First-principles data

rhombohedral Pb<sub>4</sub>HgS<sub>5</sub> (R-3m, rhombohedral) | PBEsol | cell volume V (hexagonal axes): 736.1 Å³ | number of formula units Z: 3
monoclinic Po<sub>3</sub>TeSe<sub>8</sub> (P2/m, monoclinic) | vdW-DF2 | volume of the unit cell (Z = 1): 396.6 Å³
hexagonal La<sub>6</sub>YPd<sub>3</sub> (P6<sub>3</sub>mc, hexagonal) | PBE | cell volume V (Z = 2): 608.2 Å³
rhombohedral SrReF<sub>6</sub> (R-3m, rhombohedral) | PBEsol | conventional cell volume (hexagonal axes, 24 atoms): 323.3 Å³ | volume per atom: 13.47 Å³
cubic Co<sub>3</sub>NiSi<sub>8</sub> (Pm-3m, cubic) | r2SCAN+rVV10 | unit cell volume (12 atoms): 150.2 Å³
rhombohedral Hg<sub>2</sub>Mg<sub>5</sub>S<sub>6</sub>Te (R3m, rhombohedral) | PBEsol | unit cell volume (hexagonal axes): 1038 Å³ | number of atoms in the cell: 42
hexagonal SrCuSb (P6<sub>3</sub>/mmc, hexagonal) | vdW-DF-cx | conventional cell volume: 151.8 Å³ | number of formula units Z: 2 | volume per atom: 25.30 Å³
tetragonal Co<sub>4</sub>Al<sub>3</sub>B<sub>2</sub> (P4/mmm, tetragonal) | PBE | unit-cell volume (Z = 2): 182.9 Å³
orthorhombic Au<sub>3</sub>PdCu<sub>4</sub>Sn<sub>4</sub> (Amm2, orthorhombic) | SevenNet-l3i5 (machine-learned potential) | volume of the unit cell (24 atoms): 441.8 Å³
orthorhombic ZnPt<sub>2</sub>O<sub>5</sub> (Pnma, orthorhombic) | HSE06 | conventional cell volume (Z = 4): 395.5 Å³ | volume per atom: 12.36 Å³
cubic Na<sub>2</sub>Se (Pn-3m, cubic) | HSE06 | cell volume: 244.8 Å³ | number of atoms in the cell: 6 | volume per atom: 40.80 Å³
ScInAl2N4 (P4/mmm) | PET-OMat-S (machine-learned potential) | conventional cell volume (8 atoms): 84.90 Å³